amorphous Hf54Sc25Zr21 oxide | r2SCAN+rVV10 (remark: a learned potential made the glass) | average Born dynamical charge of hafnium 5.01 e | average Born dynamical charge of oxygen -2.53 e | average Born dynamical charge of scandium 3.88 e | average Born dynamical charge of zirconium 5.12 e
amorphous Sn47Ga45Zn8 oxide | r2SCAN+rVV10 (remark: a learned potential made the glass) | average Born dynamical charge of gallium 3.07 e | average Born dynamical charge of oxygen -2.04 e | average Born dynamical charge of tin 4.04 e | average Born dynamical charge of zinc 2.26 e
melt-quenched amorphous silicon tantalum hafnium oxide (Si0.51Ta0.31Hf0.18O2.155) | r2SCAN+rVV10 (remark: a learned potential made the glass) | average Born dynamical charge of hafnium 4.65 e | average Born dynamical charge of oxygen -1.98 e | average Born dynamical charge of silicon 3.58 e | average Born dynamical charge of tantalum 5.12 e
melt-quenched amorphous hafnium tantalum oxide (Hf0.59Ta0.41O2.205) | r2SCAN+rVV10 (remark: a learned potential made the glass) | average Born dynamical charge of hafnium 5.15 e | average Born dynamical charge of oxygen -2.47 e | average Born dynamical charge of tantalum 5.92 e
melt-quenched amorphous Se-Ge-S (9 at.% Ge and 8 at.% S, balance Se) | r2SCAN+rVV10 (remark: a learned potential made the glass) | average Born dynamical charge of germanium 2.34 e | average Born dynamical charge of sulfur -0.78 e | average Born dynamical charge of selenium -0.18 e
melt-quenched amorphous hafnium aluminum silicon oxide (Hf0.36Al0.33Si0.31O1.835) | r2SCAN+rVV10 (remark: a learned potential made the glass) | average Born dynamical charge of aluminum 2.89 e | average Born dynamical charge of hafnium 4.61 e | average Born dynamical charge of oxygen -2.00 e | average Born dynamical charge of silicon 3.41 e
melt-quenched amorphous aluminum zirconium oxide (Al0.59Zr0.41O1.705) | r2SCAN+rVV10 (remark: a learned potential made the glass) | average Born dynamical charge of aluminum 2.95 e | average Born dynamical charge of oxygen -2.19 e | average Born dynamical charge of zirconium 4.85 e
amorphous Nb53Ta47 oxide | r2SCAN+rVV10 (remark: a learned potential made the glass; the cells have voids) | average Born dynamical charge of niobium 6.20 e | average Born dynamical charge of oxygen -2.48 e | average Born dynamical charge of tantalum 6.22 e
amorphous Ge33S31Te29Se7 | r2SCAN+rVV10 (remark: a learned potential made the glass) | average Born dynamical charge of germanium 2.38 e | average Born dynamical charge of sulfur -1.71 e | average Born dynamical charge of selenium -1.48 e | average Born dynamical charge of tellurium -0.52 e
melt-quenched amorphous ZTO (Zn:Sn = 67:33) | r2SCAN+rVV10 (remark: a learned potential made the glass) | average Born dynamical charge of oxygen -2.07 e | average Born dynamical charge of tin 3.96 e | average Born dynamical charge of zinc 2.16 e
melt-quenched amorphous Se-Ge-S (38 at.% Ge and 8 at.% S, balance Se) | r2SCAN+rVV10 (remark: a learned potential made the glass) | average Born dynamical charge of germanium 2.38 e | average Born dynamical charge of sulfur -1.68 e | average Born dynamical charge of selenium -1.42 e
amorphous Ga32Sn30Zn21Zr17 oxide | r2SCAN+rVV10 (remark: a learned potential made the glass) | average Born dynamical charge of gallium 3.05 e | average Born dynamical charge of oxygen -2.15 e | average Born dynamical charge of tin 4.07 e | average Born dynamical charge of zinc 2.18 e | average Born dynamical charge of zirconium 4.90 e
melt-quenched amorphous aluminum germanium silicon gallium oxide (Al0.43Ge0.42Si0.1Ga0.05O1.76) | r2SCAN+rVV10 (remark: a learned potential made the glass) | average Born dynamical charge of aluminum 2.79 e | average Born dynamical charge of gallium 2.92 e | average Born dynamical charge of germanium 3.30 e | average Born dynamical charge of oxygen -1.74 e | average Born dynamical charge of silicon 3.24 e
melt-quenched amorphous aluminum silicon hafnium titanium oxide (Al0.47Si0.21Hf0.19Ti0.13O1.765) | r2SCAN+rVV10 (remark: a learned potential made the glass) | average Born dynamical charge of aluminum 2.92 e | average Born dynamical charge of hafnium 4.66 e | average Born dynamical charge of oxygen -1.99 e | average Born dynamical charge of silicon 3.38 e | average Born dynamical charge of titanium 4.23 e
melt-quenched amorphous silicon aluminum boron phosphorus oxide (Si0.62Al0.2B0.12P0.06O1.87) | r2SCAN+rVV10 (remark: a learned potential made the glass) | average Born dynamical charge of aluminum 2.69 e | average Born dynamical charge of boron 2.25 e | average Born dynamical charge of oxygen -1.60 e | average Born dynamical charge of phosphorus 3.49 e | average Born dynamical charge of silicon 3.21 e
amorphous Ta79Ga21 oxide | r2SCAN+rVV10 (remark: a learned potential made the glass) | average Born dynamical charge of gallium 3.38 e | average Born dynamical charge of oxygen -2.38 e | average Born dynamical charge of tantalum 6.00 e
melt-quenched amorphous Se-Ge-As-Te (23 at.% Ge, 18 at.% As and 18 at.% Te, balance Se) | r2SCAN+rVV10 (remark: a learned potential made the glass) | average Born dynamical charge of arsenic 0.93 e | average Born dynamical charge of germanium 2.31 e | average Born dynamical charge of selenium -1.45 e | average Born dynamical charge of tellurium -0.62 e